{"formula": "Cs3Ce2YSe6", "sg": "C2/m", "xc": "r2SCAN+rVV10", "magnetic moment per atom [μB per atom]": 0.0}
{"formula": "Y3Co2Pd", "sg": "P4/mmm", "xc": "DFT-r2SCAN", "magnetic moment per atom [μB per atom]": 0.2}
{"formula": "SrZnTe2", "sg": "Pmn2_1", "xc": "DFT-r2SCAN", "magnetic moment per atom [μB per atom]": 0.0}
{"formula": "Tl3NpSn2S6", "sg": "C2/m", "xc": "r2SCAN+rVV10", "magnetic moment per atom [μB per atom]": 0.0}